Computed values

compound; symmetry; functional; conventional cell volume [Å³]; number of atoms in the cell
Zn8Ge6IrNbO24; P-1; r2SCANh; 380.4; 40